| Compound | Theory | Conventional cell volume (2 atoms) [Å³] |
|---|---|---|
| L10-ordered MnGa | DFT (LDA) | 24.82 |